- Rb2GaPu3O12 [C2/m]: r²SCAN+U total magnetic moment 3.00 μB per formula unit
- Ag₂MnPbSe₄ [#121]: HSE (remark: another spin order may be lower) total magnetic moment 4.99 μB per formula unit
- Cs2UI6 [P-3m1]: r²SCAN (remark: another spin order may be lower) total magnetic moment 2.00 μB per formula unit
- LiNbRuIn [#216]: r²SCAN total magnetic moment 0.00 μB per formula unit
- Rb2TeS2 [C2/c]: r²SCAN+rVV10 total magnetic moment 0.00 μB per formula unit
- Sr₃MnTiO₇ [#107]: r²SCAN+U total magnetic moment 0.00 μB per formula unit
- Sn₅Ge₂As₂Te₁₀ [#166]: r²SCAN+rVV10 total magnetic moment 0.00 μB per formula unit
- Fe₃GaSn₂ [#191]: GGA-PBEsol total magnetic moment 0.00 μB per formula unit
- CdInPuCl₆ [#163]: r²SCAN+rVV10 total magnetic moment 5.00 μB per formula unit
- Au₂WSe₄ [#121]: HSE06+D3 total magnetic moment 0.00 μB per formula unit
- CuCoS₄ [#14]: GGA-PBE total magnetic moment 0.35 μB per formula unit
- NiCu₃ [#65]: r²SCAN (remark: the magnetic order is undecided) total magnetic moment 0.33 μB per formula unit
- RuSi3 [P-1]: r²SCAN total magnetic moment 0.00 μB per formula unit
- Ho₃Cu₂Ga₃ [#63]: r²SCAN (remark: 4f moments left out) total magnetic moment 0.00 μB per formula unit
- B2 LaCd: GGA-PBEsol total magnetic moment 0.00 μB per formula unit
- Ru4CoNiAl6 [Cmmm]: r²SCAN (remark: another spin order may be lower) total magnetic moment 0.72 μB per formula unit